Computed values

formula	symmetry	system	theory	remark	result
CaCoGa6	P4/mmm	-	MS-PBEl	-	formation enthalpy -0.3 eV/atom
Mg2Ta2O7	P-1	-	r2SCAN shifted to the HSE06 gap	-	refractive index in the long-wavelength limit 1.90; ε_inf 3.61; index of refraction n for 589 nm light 1.94; birefringence in the long-wavelength limit 0.044; Δn at 589 nm 0.048; Abbe number 38
LaNbO4	I4_1/amd	-	r2SCAN	-	total magnetic moment per atom 0.0 μB per atom
LaIn3S6	P2_1/m	-	r2SCAN+rVV10	-	total magnetic moment per atom 0.0 μB per atom
MgNiSnO4	Imma	-	r2SCAN+U	-	average phonon frequency of the Mg atoms 335 cm^-1; average phonon frequency of the Ni atoms 229 cm^-1; average phonon frequency of the Sn atoms 215 cm^-1; average phonon frequency of the O atoms 457 cm^-1
CsTmSiS4	P212121	-	r2SCAN+rVV10	4f levels left out	calculated direct gap Eg^dir 3.36 eV
CoSi64	P-43m	-	r2SCAN	-	elastic stiffness constant C11 161 GPa; elastic stiffness constant C12 64.7 GPa; elastic stiffness constant C44 76.5 GPa
In3GaN3Sb	P3m1	under uniaxial strain of +0.5% in the [0001] direction	HSE06	-	density of states N(E) averaged over approximately EF ± 0.2 eV 0.138 states/eV per atom
ZrTiGe	P4/nmm	-	PET-OMAD-S (machine-learned potential)	-	elastic modulus C44 64.39 GPa; highest zone-center phonon frequency of the computed cell 300.9 cm^-1; ν_VRH 0.312
Mn3Ir	Pm-3m	-	MN12-SX	-	total magnetic moment per atom 3.3 μB per atom
rock salt CaSe	Fm-3m	As_Se center, in the growth environment that most promotes this defect	r2SCAN+rVV10 with HSE06 band edges	-	formation energy at the VBM for charge state +3 1.30 eV; formation energy at the VBM for charge state +2 1.14 eV; formation energy at the VBM for charge state +1 0.72 eV; formation energy at the VBM for charge state 0 1.05 eV; formation energy at the VBM for charge state -1 2.09 eV
Si	-	Bi_Si-C_i complex	r2SCAN	the host may rearrange around Bi_Si–C_i(0)	E_bind for Bi_Si⁺ + C_i⁻ → (Bi_Si-C_i)⁰ (energy cost of separating the pair) 0.80 eV
Cu2NiPS4	I-4	-	r2SCAN	-	bulk modulus B 88 GPa
KAsO3	P-1	-	r2SCAN	-	bulk/shear modulus ratio 2.23; longitudinal wave velocity 3.47 km s⁻¹; shear sound velocity 1.84 km s⁻¹; average sound velocity 2.06 km s⁻¹; Debye temperature (ΘD) 235 K; κL,min 0.59 W/m·K
AgScSnTe3	Cmcm	-	HSE06	-	calculated direct gap Eg^dir 1.28 eV; calculated SOC-corrected band gap 0.26 eV; calculated minimum direct band gap with spin-orbit coupling 1.08 eV
Cd2Sn2As3P	C2	-	HSE06 with spin–orbit coupling	-	intrinsic S at T = 300 K along the principal axis with the smallest σ -686 μV/K; intrinsic S at T = 600 K along the principal axis with the smallest σ -333 μV/K; intrinsic S at T = 900 K along the principal axis with the smallest σ -212 μV/K
Ni5GaS	P4/mmm	-	r2SCAN	-	Vzz at the Ga nucleus -1.32 ×10²¹ V/m²; asymmetry parameter of the electric field gradient at Ga 0.00; absolute value of eQV_zz/h at the gallium nucleus 5.47 MHz; highest nuclear quadrupole resonance frequency of gallium 2.74 MHz; Vzz at the S nucleus 2.29 ×10²¹ V/m²; asymmetry parameter of the electric field gradient at S 0.00
La2AlN3	C2/c	-	r2SCAN	-	cell volume per atom 15 Å³/atom
KSbF5	Cm	-	r2SCAN	-	electron band mass 1.90 mₑ
Ca5Cu3	P4/mmm	-	r2SCAN	-	mean Bader charge on calcium atoms 1.15 e; mean Bader charge on copper atoms -1.92 e
Li4ZnCl6	Cc	-	r2SCAN shifted to the HSE06 gap	-	direct absorption onset at α = 1 μm⁻¹ 6.52 eV; calculated absorption onset energy minus bandgap 0.02 eV; direct absorption onset at α = 10 μm⁻¹ 7.03 eV; optical absorption coefficient for vertical transitions at a wavelength of 589 nm 0.00 per μm; ideal solar cell efficiency for a 0.5 μm thick absorber with direct absorption only 0.0 %
c-In2O3	-	Si_In-Zr_In complex	HSE06	-	E_bind for Fermi level at the host's own trapped hole's level (energy cost of separating the pair) -0.04 eV; E_bind for EF = Ev + Eg/2 (energy cost of separating the pair) -0.04 eV; E_bind for n-type limit, EF = Ec (energy cost of separating the pair) -0.04 eV; E_bind for neutral pair from neutral constituents (energy cost of separating the pair) -0.04 eV
C3H6N6O5	P2_1/c	at p = 1.5 GPa	HSE06+D3(BJ)	-	calculated direct gap Eg,dir 3.280 eV; harmonic average of the effective mass of holes over crystal directions 5.315 mₑ
Pd6Cu2Zn	Fmmm	-	r2SCAN	-	Vzz at the Cu nucleus -1.10 ×10²¹ V/m²; asymmetry parameter of the electric field gradient at Cu 0.09; absolute value of eQV_zz/h at the copper nucleus 5.85 MHz; highest nuclear quadrupole resonance frequency of copper 2.93 MHz; Vzz at the Zn nucleus -1.12 ×10²¹ V/m²; asymmetry parameter of the electric field gradient at Zn 0.08
Ag3Au8In2	Cmmm	-	r2SCAN	-	imaginary dielectric function ε2 (interband only) at 0.5 eV 100; imaginary dielectric function ε2 (interband only) at 0.75 eV 51; imaginary dielectric function ε2 (interband only) at 1 eV 44; imaginary dielectric function ε2 (interband only) at 1.25 eV 29; imaginary dielectric function ε2 (interband only) at 1.5 eV 17; imaginary dielectric function ε2 (interband only) at 2 eV 10
Nb4InC2Te	P-6m2	-	PBEsol	-	cell volume per atom 16 Å³/atom
YInS3	R-3	-	r2SCAN	-	elastic stiffness constant C15 10.0 GPa
MoSb	P4/nmm	-	r2SCAN+rVV10	-	layer exfoliation energy 37.0 meV Å⁻²; exfoliation energy E_exf 96 meV atom⁻¹; monolayer DOS at EF 0.29 per eV per atom; Φ_monolayer 4.61 eV; layer thickness between outermost atomic planes 5.10 Å
LaSc3Al8	R3m	-	r2SCAN	-	L* value 83; CIELAB a* 0.00; b* 6; colour coordinate C* (CIELAB) 6
Ag2SiSe3	P2_1/c	-	r2SCAN	-	harmonic average of the effective mass of holes over crystal directions 1.052 mₑ
CdAlAsSe	R3m	-	r2SCAN	-	static relative permittivity 10
CoInTiSe3	P2_1/m	-	r2SCAN	-	mean Bader charge on cobalt atoms 0.47 e; mean Bader charge on indium atoms 0.65 e; mean Bader charge on titanium atoms 1.65 e; mean Bader charge on selenium atoms -0.92 e